DFT results

Task: estimate the DFT (r2SCAN) result for orthorhombic NdRhGe [Pnma].
Answer: volume-normalized absorption cross section of a small nanosphere in water (400–700 nm) 14 μm²/μm³ and volume-normalized absorption cross section of a small nanosphere in water (700–1350 nm) 6.2 μm²/μm³

Q: What does r2SCAN+rVV10 give for monoclinic C3H4N2OS [P2_1/c]?
A: The electron effective mass at 3° from the normal to the ab plane is 1.2 m₀, the electron effective mass along b is 5.6 m₀ and the m_e* (3° from [100]) is 9.1 m₀.

Q: What does DFT (r2SCAN) give for a neutral Sr vacancy in SrBiO3 [P21/c] (Sr-rich)?
A: The formation energy before relaxation is 9.13 eV and the Δμ_tot is 0.0 Bohr magnetons.

Q: What does r2SCAN+U give for monoclinic K6Fe2O5 [Cm]?
A: The second-order elastic constant C46 is 7.0 GPa.

Q: What does DFT (r2SCAN) give for monoclinic LaZrF7 [P2_1] (remark: signs depend on the cell's orientation)?
A: The r22 is -0.49 pm/V, the r32 is -0.31 pm/V, the r52 is -0.22 pm/V, the r43 is -0.20 pm/V, the r61 is -0.14 pm/V and the r63 is -0.04 pm/V.

Q: What does hybrid DFT (HSE06) give for KScS2 [P-3m1]?
A: The E_form is -1.91 eV atom⁻¹.

Task: estimate the hybrid DFT (HSE06) result for hexagonal Hf2Ru2SiGe [P-6m2] (superlattice with a 1 + 1 repeat).
Answer: V/N 16.2 A^3/atom

Task: estimate the DFT (r2SCAN) result for Hf4VRu [P4/mmm] (remark: not the ground state).
Answer: mass density 12.52 g/cm^3, average nearest-neighbor distance 2.842 angstrom, a 3.291 angstrom, lattice constant c 10.61 angstrom and mean distance between the hafnium site and the 14 closest atoms 3.132 angstrom

Q: What does LMBJ give for triclinic BaSi7P10 [P1]?
A: The electron band mass is 0.40 m₀.

Q: What does PBEsol+DMFT at 600 K with a fixed double counting, paramagnetic give for rhombohedral LuScVFe3 [R3m] (double counting: fixed, bands: pbesol, kelvin: 600)?
A: The band gap of the paramagnetic state from DMFT is 0.0 eV, the DMFT mass enhancement is 2.11, the DMFT Sommerfeld coefficient per mole of formula units is 64.1 mJ/(mol K²), the largest long-lived local moment of the paramagnet along a single axis from dynamical mean-field theory is 0.94 Bohr magnetons and the largest equal-time local moment along one axis in DMFT is 2.03 Bohr magnetons.

Task: estimate the HSE06+D3(BJ) result for N [Immm] (remark: doubtful).
Answer: hole conductivity effective mass (directional harmonic mean) 6.880 m₀

Task: estimate the r2SCAN+rVV10 result for a-Ge31Sb23As8Te38 (remark: a learned potential made the glass; this method failed its lab check; its conductivities tend to be low).
Answer: thermal conductivity (Allen-Feldman, 300 K) 0.159 W/m-K and thermal diffusivity (300 K) 0.123 mm²/s

Q: What does OFR2 give for trigonal Ta2SiSeTe [P3m1]?
A: The N(E) within ~0.2 eV of E_F is 0.270 states/eV per atom.

Q: What does DFT (r2SCAN) give for hexagonal La2Ru3Al [P6_3/mmc]?
A: The V/N is 19.3 A^3/atom.

Q: What does PBEsol+DMFT at 600 K with a fixed double counting give for Ti2Mn3Si [R-3m] (double counting: fixed, bands: pbesol, kelvin: 600)?
A: The percentage of magnetic-ion-derived states at the poorer edge of the DMFT gap E_g, reported as 0 if E_g is zero or set by a wide band is 0.00 %.

Task: estimate the DFT (PBEsol) result for hexagonal Y3CoInS7 [P6_3].
Answer: mass density 4.590 g/cm^3, average nearest-neighbor distance 2.465 angstrom, a 9.466 angstrom, lattice constant c 6.199 angstrom and mean distance between the indium site and the 4 closest atoms 2.422 angstrom

Q: What does r2SCAN with HSE06 band edges give for the RhV/ZrO2 interface (remark: a learned potential made the glass; doubtful)?
A: The φ_Bp is 3.75 eV.

Task: estimate the r2SCAN+rVV10 result for CsBa2PaS5 [Immm].
Answer: E_form -2.12 eV atom⁻¹

Q: What does DFT (r2SCAN) give for La8AuZn2 [C2/m]?
A: The V/N is 31.3 A^3/atom.

Q: What does DFT (r2SCAN) give for Ag6MgF12 [R-3]?
A: The N(E_F) is 0.34 per eV per atom.

Q: What does r2SCAN+rVV10 give for monoclinic La6PSe5 [C2/m]?
A: The 5d-projected electron count per La site in the occupied bands is 2.1, the 4f-projected electron count per La site in the occupied bands is 0.2, the La 4f-band center vs. E_F (occupied states) is -2.38 eV, the 3p-projected electron count per P site in the occupied bands is 3.7, the P 3p-band center vs. E_F (occupied states) is -2.86 eV and the 4p-projected electron count per Se site in the occupied bands is 4.5.

Task: estimate the r2SCAN+rVV10 result for tetragonal C24H20N4 [I-42m].
Answer: mean atoms-in-molecules (AIM) charge on C 0.14 e, mean atoms-in-molecules (AIM) charge on H 0.05 e and mean atoms-in-molecules (AIM) charge on N -1.13 e

Task: estimate the hybrid DFT (HSE06) result for monoclinic Na2ZnSn4Ge [Cc] (temperature: 300).
Answer: κ_L along the highest-κ_L direction (BTE, HSE06, 300 K) 0.92 W/m-K, HSE06-BTE average κ_lat at 300 K with no isotope scattering 0.89 W/m-K, 4ph share of heat-carrying phonon scattering at T = 300 K in HSE06 16 %, mean free path above which phonons carry half of the heat at 300 K (Boltzmann transport, HSE06) 29.3 nm, HSE06 lattice thermal conductivity in the a direction at 300 K from the phonon BTE 0.92 W/m-K and HSE06 phonon thermal conductivity in the b direction at 300 K from Boltzmann transport theory 0.92 W/m-K

Q: What does DFT (r2SCAN) give for Cu3PSe4 [I-42m]?
A: The average on-site force constant of Cu is 68 N/m, the average on-site force constant of P is 190 N/m and the average on-site force constant of Se is 133 N/m.